Simulation summary

At the r²SCAN level, HfNH (space group F-43m, #216) shows a Hf-projected mean phonon frequency of 143 cm-1, a N-projected mean phonon frequency of 520 cm-1 and a H-projected mean phonon frequency of 1188 cm-1.